Formula, Symmetry, Functional, Result
tetragonal ZrIr2Si2, I4/mmm, r²SCAN, unscreened Drude plasma energy 5.18 eV; minimum unscreened plasma energy over polarizations 4.52 eV; lowest-energy plasmon 19.44 eV; solar absorptance of an opaque sample 45 %; visible transmittance T_vis at a film thickness of 10 nm 31 %; spectral width of the indefinite-permittivity range 0.00 eV
orthorhombic ScTi5Fe6, Immm, r²SCAN, unscreened Drude plasma energy 4.05 eV; minimum unscreened plasma energy over polarizations 3.82 eV; lowest-energy plasmon 10.22 eV; solar absorptance of an opaque sample 45 %; visible transmittance T_vis at a film thickness of 10 nm 11 %; spectral width of the indefinite-permittivity range 0.00 eV
Sc6Au2ON, Fm-3m, r²SCAN, unscreened Drude plasma energy 2.37 eV; lowest-energy plasmon 12.98 eV; solar absorptance of an opaque sample 54 %; visible transmittance T_vis at a film thickness of 10 nm 28 %; absorptive part ε2 of the interband dielectric function averaged from 800 to 2500 nm 17
rhombohedral Sc4AgGaAl2, R-3m, r²SCAN, unscreened Drude plasma energy 3.21 eV; lowest-energy plasmon 13.54 eV; solar absorptance of an opaque sample 47 %; visible transmittance T_vis at a film thickness of 10 nm 24 %; spectral width of the indefinite-permittivity range 0.00 eV; absorptive part ε2 of the interband dielectric function averaged from 800 to 2500 nm 20
tetragonal CaSnS2F, P4/nmm, r²SCAN+rVV10, unscreened Drude plasma energy 4.18 eV; minimum unscreened plasma energy over polarizations 0.12 eV; lowest-energy plasmon 1.84 eV; interband absorption onset energy 1.82 eV; width Δ(ħω) of the transparency band above the plasmon 0.00 eV; solar absorptance of an opaque sample 58 %
orthorhombic Ca2InAl, Amm2, r²SCAN, unscreened Drude plasma energy 4.23 eV; minimum unscreened plasma energy over polarizations 2.20 eV; lowest-energy plasmon 11.46 eV; LSPR quality factor −ε′/ε″ (λ = 633 nm) 0.46; solar absorptance of an opaque sample 38 %; visible transmittance T_vis at a film thickness of 10 nm 33 %
La3Zn11, Immm, r²SCAN, unscreened Drude plasma energy 3.08 eV; minimum unscreened plasma energy over polarizations 2.56 eV; lowest-energy plasmon 12.45 eV; LSPR quality factor −ε′/ε″ (λ = 633 nm) 0.26; solar absorptance of an opaque sample 34 %; visible transmittance T_vis at a film thickness of 10 nm 18 %
orthorhombic ScTe2, Immm, r²SCAN+rVV10, unscreened Drude plasma energy 4.01 eV; minimum unscreened plasma energy over polarizations 1.03 eV; lowest-energy plasmon 16.67 eV; solar absorptance of an opaque sample 55 %; visible transmittance T_vis at a film thickness of 10 nm 40 %; spectral width of the indefinite-permittivity range 1.37 eV
tetragonal YAuP2, P4/nmm, r²SCAN, unscreened Drude plasma energy 4.90 eV; minimum unscreened plasma energy over polarizations 1.32 eV; lowest-energy plasmon 16.58 eV; solar absorptance of an opaque sample 46 %; visible transmittance T_vis at a film thickness of 10 nm 31 %; spectral width of the indefinite-permittivity range 0.71 eV
monoclinic TiAsTe4, C2/m, r²SCAN+rVV10, unscreened Drude plasma energy 3.20 eV; minimum unscreened plasma energy over polarizations 2.43 eV; lowest-energy plasmon 17.76 eV; solar absorptance of an opaque sample 47 %; visible transmittance T_vis at a film thickness of 10 nm 27 %; spectral width of the indefinite-permittivity range 0.00 eV
rhombohedral FeAgZn2, R-3m, r²SCAN, unscreened Drude plasma energy 4.69 eV; minimum unscreened plasma energy over polarizations 2.98 eV; lowest-energy plasmon 11.00 eV; LSPR quality factor −ε′/ε″ (λ = 633 nm) 0.57; solar absorptance of an opaque sample 30 %; visible transmittance T_vis at a film thickness of 10 nm 26 %
cubic Ba6Ge2ON, Fm-3m, r²SCAN+rVV10, unscreened Drude plasma energy 2.35 eV; lowest-energy plasmon 0.91 eV; width Δ(ħω) of the transparency band above the plasmon 0.00 eV; solar absorptance of an opaque sample 67 %; visible transmittance T_vis at a film thickness of 10 nm 45 %; absorptive part ε2 of the interband dielectric function averaged from 800 to 2500 nm 3.6